[r2SCAN] orthorhombic Ru₅Y₂Zn₅ (space group Pmmm, no. 47): unit cell volume = 197.8 Å³, number of formula units Z = 1
[r2SCAN+U] beta-V2O5 (space group P21/m): volume of the unit cell (Z = 2) = 163.0 Å³
[LDA] tetragonal Ge₃Si (space group I4̄2d, no. 122): cell volume = 339.1 Å³, number of atoms in the cell = 16
[LDA+U] hexagonal americium(III) bromide (space group P6₃/m, no. 176): unit cell volume = 218.7 Å³, number of formula units Z = 2, volume per atom = 27.34 Å³
[PBEsol] tetragonal Ga₂S₂Te (space group I4₁md, no. 109): cell volume = 509.6 Å³, number of atoms in the cell = 20
[LDA] NiSc (space group Pm-3m): volume of the conventional unit cell (Z = 1) = 29.27 Å³, volume per atom = 14.63 Å³
[rev-vdW-DF2] Zr4Se5S3 (space group Cm): cell volume = 579.4 Å³, number of atoms in the cell = 24
[r2SCAN] tetragonal BaIr₂Sn₂ (space group P4/nmm, no. 129): unit cell volume = 232.7 Å³, number of formula units Z = 2, volume per atom = 23.27 Å³
[PBEsol] hexagonal As₃Ba₂Mo₃ (space group P6̄m2, no. 187): unit cell volume = 373.6 Å³, number of formula units Z = 2
[PET-MAD-S 1.6 (machine-learned potential)] PdTl2Cl6 (space group Fm-3m): conventional cell volume (36 atoms) = 936.8 Å³, volume per atom = 26.02 Å³
[PET-MAD-S 1.6 (machine-learned potential)] rhombohedral Ge₅S₃Se₂ (space group R3̄m, no. 166): volume of the unit cell (hexagonal axes) = 626.8 Å³, number of atoms in the cell = 30
[MACE-MPA-0 (machine-learned potential)] tetragonal Ba₂Br₃I (space group P4̄m2, no. 115): unit cell volume = 252.2 Å³, number of formula units Z = 1
[PBEsol] tetragonal CaTe₃ (space group P4/mmm, no. 123): volume of the unit cell (4 atoms) = 126.8 Å³
[r2SCAN+rVV10] trigonal Pb₂S₃Se₅W₂ (space group P3m1, no. 156): unit cell volume = 276.4 Å³, number of atoms in the cell = 12
[r2SCANh] monoclinic molybdenum(IV) oxide (space group P2₁/c, no. 14): cell volume = 131.2 Å³, number of formula units Z = 4, volume per atom = 10.93 Å³
[LDA] trigonal CdHgTe₄Zn₂ (space group P3m1, no. 156): cell volume = 243.8 Å³, number of formula units Z = 1